First-principles data

formula & space group & system & functional & remark & result & lab value \\
\hline
chalcopyrite AgAlS₂ & I-42d & - & r²SCAN+rVV10 & - & mass density 3.94 g/cm^3; energy above the lowest-energy combination of other phases -61 meV/atom; cohesive energy 4.17 eV atom⁻¹ & density 3.94 g/cm³ (chalcopyrite) \\
NaBC & P6₃/mmc & - & LDA & - & lowest photon energy hν with α ≥ 10 μm⁻¹ 1.381 eV; reflectivity at 589 nm 30.40 %; refractive index at 589 nm 3.023; k at 589 nm 1.090; refractive index at 193 nm 1.761; k at 193 nm 1.342 & - \\
Zr₅CuSn₃ & P6₃/mcm & - & r2SCAN & - & plasma energy ħω_p 2.57 eV; rms Fermi velocity ⟨v_F²⟩^(1/2) 2.62 ×10⁵ m/s; product of resistivity and mean free path 21.0 ×10⁻¹⁶ Ω m²; minimum plasma energy ħω_p 1.83 eV; max. plasma freq. 3.62 eV; product of resistivity and electron mean free path along the most favourable axis 11.1 ×10⁻¹⁶ Ω m² & - \\
V2O3F3 & P1 & - & r²SCAN+U & - & density of states effective mass for electrons 14 m0; electron effective density of states (Nc) at 300 K 1.3e+21 cm^-3; energy distance to the next-lowest conduction band with the same spin orientation 0.10 eV; valence band DOS mass 17 m0; effective density of states in the valence band at 300 K 1.8e+21 cm^-3; energy separation to the next valence band of the same spin 0.02 eV & - \\
Cs3YAc2S6 & C2/m & - & r²SCAN+rVV10 & - & EFG Vzz (Y) 1.63 ×10²¹ V/m²; EFG asymmetry (Y) 0.14; EFG Vzz (Ac) 18.1 ×10²¹ V/m²; EFG asymmetry (Ac) 0.03 & - \\
CaCdCu₄O₆ & Pmm2 & - & PBEsol+U & - & DOS within ~0.4 eV of EF 0.286 states/eV per atom & - \\
LuAu₄ & I4/m & - & r2SCAN & - & ρ (I ∥ a) at 300 K 11 μΩ cm; c-axis resistivity at 300 K 11 μΩ cm & - \\
Cs₂SrGeBr₆ & Fm-3m & - & r²SCAN+rVV10 & - & Ge–Br nearest-neighbor distance 2.76 Å; Sr–Br nearest-neighbor distance 2.96 Å; Cs–Br nearest-neighbor distance 4.04 Å & - \\
CaPtAl₃ & I4mm & - & PET-OMAD-S (machine-learned potential) & - & lowest optical-branch frequency at the BZ center (negative for an imaginary mode) 116.9 1/cm & - \\
TlPuH₂Br₈ & P-1 & - & r²SCAN+rVV10 & - & ΔE_hull 70 meV/atom; cohesive energy 2.74 eV atom⁻¹; mass density 4.83 g/cm^3; spin-orbit-corrected formation energy per atom -0.868 eV atom⁻¹ & - \\
NaBa4Sb3O12 & Im-3m & Na on Ba's site & r²SCAN with HSE06 band edges & further charges may be stable & (-/0) level relative to the valence band maximum 0.80 eV; (-/0) level's depth below the conduction band minimum 2.79 eV & - \\
CaMnNCl & Pmmn & - & HSE06+D3 & relaxed again to a c axis 7% shorter than its try's & ω of the strongest Raman mode in HSE06 539 1/cm; HSE06 Raman efficiency of the most intense line above 50 cm⁻¹ 960.9 10⁻⁹ per cm and steradian; total Raman scattering efficiency above 50 cm⁻¹ (HSE06, LO modes excluded) 1346.5 10⁻⁹ per cm and steradian; area of the dominant Raman line normalised to that of the whole spectrum, from the HSE06 hybrid functional 71 %; highest Γ-point phonon frequency without LO–TO splitting (HSE06) 539 1/cm & - \\
Ba2ScRuO6 & Fm-3m & - & HSE06 & - & calculated VBM–CBM gap 2.0 eV & - \\
Sn₃Ge₃Se₅Te & P4mm & (001) plane strained biaxially by -0.8% & SOGGA11 & - & ΔE vs. the undeformed cell 2.389 meV/atom; ⟨σ∥⟩ (tension positive) -1.738 GPa & - \\
Y₂Si₂CN₆ & Immm & - & LDA & doubtful: it includes the strain energy of another functional's geometry & formation energy from the elements -1.0 eV atom⁻¹ & - \\
tetragonal LaOF & P4/nmm & interstitial La & r²SCAN with HSE06 band edges & further charges may be stable & emission bandwidth at 300 K for hole capture by a center of charge +2 0.53 eV & - \\
Ba₆TeSe₃S₂ & C2/m & conduction electrons & HSE06+SOC & - & 600 K Seebeck coefficient when doped to 1e+18 carriers per cubic centimeter -584 uV/K; 600 K Seebeck coefficient when doped to 1e+19 carriers per cubic centimeter -386 uV/K; 600 K Seebeck coefficient when doped to 1e+20 carriers per cubic centimeter -198 uV/K; 600 K Seebeck coefficient when doped to 1e+21 carriers per cubic centimeter -58 uV/K & - \\
Ba₅Sn₃ & I4/mcm & - & r2SCAN & - & ρλ product along the least favorable axis 394 ×10⁻¹⁶ Ω m² & - \\
Ag₂BeSnS₄ & I-4 & Li atom occupying a Be lattice site, at the chemical potential limit most favorable to the defect & r²SCAN with HSE06 band edges & - & energy of defect formation with the Fermi level at the gap centre 0.28 eV & - \\
β-AlGaO₃/β-Ga₁.₅Al₀.₅O₃ heterojunction, strained to β-Al₁.₅Ga₀.₅O₃ (−201) & - & - & a dielectric-dependent hybrid+SOC & - & conduction band discontinuity ΔEc (positive if higher in β-Ga1.5Al0.5O3) -0.534 eV; calculated band gap of β-AlGaO₃ 6.46 eV; calculated band gap of β-Ga1.5Al0.5O3 5.75 eV & - \\
CaEuAu₂Bi₂ & P3m1 & - & r²SCAN+rVV10 & - & number of electrons in occupied 5d states per Eu atom 1.7; number of electrons in occupied 4f states per Eu atom 6.9; occupied Eu 4f band center relative to the Fermi level -0.50 eV; number of electrons in occupied 5d states per Au atom 9.7; occupied Au 5d band center relative to the Fermi level -5.23 eV; number of electrons in occupied 6s states per Bi atom 1.7 & - \\
Sr₂Mg₃Zn₄ & Cmce & - & r2SCAN & - & density of states at the Fermi energy 0.47 per eV per atom & - \\
Ra₂In₂O₅ & Ima2 & Ra monovacancy & r²SCAN with HSE06 band edges & - & (2-/-) level relative to the valence band maximum 0.69 eV; (2-/-) level's depth below the conduction band minimum 1.20 eV & - \\
Bi2AsN & P4/mmm & - & HSE06 & - & average volume per atom 22 Å³ per atom & - \\
Cs2U(PO4)2 & P-3m1 & - & r²SCAN+U & has imaginary modes & phonon cut-off frequency ν_max 1177 1/cm; maximum longitudinal phonon frequency at the Gamma point 1174 1/cm & - \\
GeB₄O₇ & Pmn2₁ & - & r2SCAN & - & wavenumber of the most intense infrared band 744 1/cm; intensity of the strongest IR band 1336 km/mol; total integrated IR intensity 13219 km/mol; frequency of the highest polar LO mode 1361 1/cm & - \\
C₃₀H₃₂N₂ & P-1 & - & r²SCAN+rVV10 & - & electron band mass 4.10 m0 & - \\
C10H12N2NiO6S2 & P-1 & - & r²SCAN+rVV10 & - & N magnetic moment 0.04 Bohr magnetons; Ni magnetic moment 1.67 Bohr magnetons & - \\
Cu₂CdGeTeS₃ & Cm & temperature: 600, carriers: holes, doping: 19 & AMSET, without screening, in r²SCAN with spin-orbit coupling & - & μp at 600 K from AMSET 16 cm²/(V s); AMSET thermopower at 600 K for 10¹⁹ cm⁻³ hole doping 483 uV/K; p-type PF_max (AMSET, 600 K) 24.5 μW/(cm K²) & - \\
HgCd₃Te₄ & P-43m & - & r²SCAN+rVV10 and r²SCAN & - & most intense Raman peak 129 1/cm; Raman peak area percent (strongest line) 58; Raman efficiency of the strongest peak 600 ×10⁻⁹ per cm per sr; spectrally integrated Raman efficiency (all bands) 1000 ×10⁻⁹ per cm per sr; average electronic contribution to the dielectric constant 8.77 & - \\
La₂TiIr₄Si₃ & P-4m2 & (104) face & r2SCAN & - & specific surface energy 1.7 J m⁻² & - \\
Ba₃WN₄ & Pbca & - & r2SCAN & - & G 21.3 GPa; Young's modulus 55.8 GPa; Poisson's ratio 0.31; mass density 6.24 g/cm^3; bulk modulus under hydrostatic loading 47.3 GPa; elastic anisotropy index Aᵁ 0.65 & - \\